r2SCAN run on VMo2S4 (C2/m) finished: bulk elastic modulus = 98 GPa